Simulation summary

According to r²SCAN+rVV10, Cu2CrS4 in I-42m has a hole effective mass (harmonic mean over directions) of 0.730 m0.

At the PBEsol level, Lu2SSe2 in No. 71 shows a hole effective mass (harmonic mean over directions) of 0.327 m0.